Computed values

DFT-r2SCAN gives MnZn4Se5 (No. 8) a largest atomic moment of 4.26 μB, a magnetisation of 0.00 T and a lead of parallel spins over the best other order of -46 meV per magnetic atom. r2SCAN+U gives AlInNiO4 (No. 17) (remark: the magnetic order is undecided) a largest atomic moment of 1.71 μB, a magnetisation of 0.15 T and a lead of parallel spins over the best other order of -31.2 meV per magnetic atom.